DFT results

Within DFT-r2SCAN, orthorhombic Ba4AlGe3 (Pmm2) is found to have a states at the Fermi level per eV per atom of its element (Ba 5d) of 0.32, a states at the Fermi level per eV per atom of its element (Al 3p) of 0.48, a states at the Fermi level per eV per atom of its element (Ge 4s) of 0.009 and a states at the Fermi level per eV per atom of its element (Ge 4p) of 0.093.

Within DFT-r2SCAN, MgPt5P (P4/mmm) is found to have a states at the Fermi level per eV per atom of its element (Pt 5d) of 0.44 and a states at the Fermi level per eV per atom of its element (P 3p) of 0.13.

ScZr4 (I4/m) was studied in DFT-r2SCAN, where its states at the Fermi level per eV per atom of its element (Sc 3d) equals 0.90 and its states at the Fermi level per eV per atom of its element (Zr 4d) equals 1.32.

Within DFT-r2SCAN, rhombohedral Sr2Mg3Au6 (R-3c) is found to have a states at the Fermi level per eV per atom of its element (Sr 4d) of 0.46 and a states at the Fermi level per eV per atom of its element (Au 5d) of 0.041.

monoclinic Ba2RhSn2 (C2/m) was studied in DFT-r2SCAN, where its states at the Fermi level per eV per atom of its element (Ba 5d) equals 0.36, its states at the Fermi level per eV per atom of its element (Rh 4d) equals 0.56, its states at the Fermi level per eV per atom of its element (Sn 5s) equals 0.024 and its states at the Fermi level per eV per atom of its element (Sn 5p) equals 0.49.

hexagonal Sr3PdSn3Ge2 (P-62m) was studied in DFT-r2SCAN, where its states at the Fermi level per eV per atom of its element (Sr 4d) equals 0.21, its states at the Fermi level per eV per atom of its element (Pd 4d) equals 0.33, its states at the Fermi level per eV per atom of its element (Sn 5s) equals 0.10, its states at the Fermi level per eV per atom of its element (Sn 5p) equals 0.33, its states at the Fermi level per eV per atom of its element (Ge 4s) equals 0.055 and its states at the Fermi level per eV per atom of its element (Ge 4p) equals 0.33.

orthorhombic NbV6W (Amm2) was studied in DFT-r2SCAN, where its states at the Fermi level per eV per atom of its element (Nb 4d) equals 0.75, its states at the Fermi level per eV per atom of its element (V 3d) equals 1.27 and its states at the Fermi level per eV per atom of its element (W 5d) equals 0.50.

Within DFT-r2SCAN, Mg4IrAu3 (P4/mmm) is found to have a states at the Fermi level per eV per atom of its element (Ir 5d) of 0.27 and a states at the Fermi level per eV per atom of its element (Au 5d) of 0.044.

Within DFT-r2SCAN, tetragonal CaScCu2 (P4/mmm) is found to have a states at the Fermi level per eV per atom of its element (Ca 3d) of 0.71, a states at the Fermi level per eV per atom of its element (Sc 3d) of 1.03 and a states at the Fermi level per eV per atom of its element (Cu 3d) of 0.094.

Within DFT-r2SCAN, tetragonal VPd4Pt4 (I4/mmm) is found to have a states at the Fermi level per eV per atom of its element (V 3d) of 0.96, a states at the Fermi level per eV per atom of its element (Pd 4d) of 1.05 and a states at the Fermi level per eV per atom of its element (Pt 5d) of 1.16.

hexagonal Zr3PdAl3Si2 (P-62m) was studied in DFT-r2SCAN, where its states at the Fermi level per eV per atom of its element (Zr 4d) equals 1.25, its states at the Fermi level per eV per atom of its element (Pd 4d) equals 0.18, its states at the Fermi level per eV per atom of its element (Al 3p) equals 0.17 and its states at the Fermi level per eV per atom of its element (Si 3p) equals 0.12.

tetragonal SrRu4Ge6 (I-42m) was studied in DFT-r2SCAN, where its states at the Fermi level per eV per atom of its element (Sr 4d) equals 0.18, its states at the Fermi level per eV per atom of its element (Ru 4d) equals 0.47, its states at the Fermi level per eV per atom of its element (Ge 4s) equals 0.014 and its states at the Fermi level per eV per atom of its element (Ge 4p) equals 0.16.